First-principles data

## Mg1 Ru5 Sc6 (space group Immm)
r2SCAN results
total magnetic moment: 0.00 μB per formula unit

## Ba16 Ga8 Nb7 O48 Ta1 (space group P3m1)
r2SCAN results
total magnetic moment: 0.00 μB per formula unit

## Ga1 Te1 Zr1 (space group P$\bar{3}$m1)
r2SCAN+rVV10 results
total magnetic moment: 0.00 μB per formula unit

## Pt7Si4 (space group P-43m)
r2SCAN results
total magnetic moment: 0.00 μB per formula unit

## Br3 I3 Mn1 Tc1 (space group P1)
r2SCAN+U results
total magnetic moment: 0.00 μB per formula unit

## Al3 Hf5 (space group P6$_{3}$/mcm)
r2SCAN results
total magnetic moment: 0.54 μB per formula unit

## Cr1 Hf1 N2 (space group P4/mmm)
r2SCAN results
remark: another spin order may be lower
total magnetic moment: 3.06 μB per formula unit

## Fe3 Ga1 Ni6 (space group P2$_{1}$/m)
r2SCAN results
total magnetic moment: 12.17 μB per formula unit

## FeTaTe3 (space group P21/m)
LDA results
remark: other calculations of this phase find no net moment
total magnetic moment: 1.75 μB per formula unit

## Ge2 W3 (space group P4/mbm)
r2SCAN results
total magnetic moment: 0.00 μB per formula unit

## Ca1 Cu4 In1 (space group F$\bar{4}$3m)
PBEsol results
total magnetic moment: 0.00 μB per formula unit

## Co4 Fe1 Pt1 (space group P6/mmm)
r2SCAN results
total magnetic moment: 10.77 μB per formula unit